PET-OMAD-S (machine-learned potential) run on orthorhombic Ca3Zn3Hg [Imm2] finished: unit cell volume = 338.0 Å³, number of formula units Z = 2
r²SCAN+SOC run on rock-salt indium nitride [Fm-3m] finished: unit cell volume (8 atoms) = 100.8 Å³, volume per atom = 12.61 Å³
BEEF-vdW run on trigonal TiNbCo2Cu2 [P-3m1] finished: unit cell volume (6 atoms) = 79.22 Å³, volume per atom = 13.20 Å³
optB88-vdW run on LiAgGa2S4 [I-4] finished: unit cell volume (Z = 2) = 337.1 Å³
GGA-PBEsol run on tetragonal ordered TaW0.8Mo0.2 [P4/mmm] finished: unit cell volume (10 atoms) = 164.6 Å³, volume per atom = 16.46 Å³
PET-OMAD-S (machine-learned potential) run on YTi2Rh3 [P4/mmm] finished: unit cell volume (6 atoms) = 96.25 Å³
MACE-MPA-0 (machine-learned potential) run on monoclinic ScInTe2Se [P2/m] finished: unit cell volume = 138.0 Å³, number of atoms in the cell = 5
SevenNet-0 (machine-learned potential) run on GeSiCSn [Cm] finished: unit cell volume (Z = 6) = 442.0 Å³
GGA-PBEsol run on tetragonal VPt8 [I4/mmm] finished: unit cell volume (Z = 2) = 265.0 Å³
SevenNet-l3i5 (machine-learned potential) run on UAs [Fm-3m] finished: unit cell volume = 193.9 Å³, number of atoms in the cell = 8
GGA-PBEsol run on cubic SrCaSn2O6 [Fm-3m] finished: unit cell volume = 529.1 Å³, number of formula units Z = 4
PET-OMAD-S+D3(BJ) (machine-learned potential) run on zircon scandium vanadate finished: unit cell volume (24 atoms) = 274.2 Å³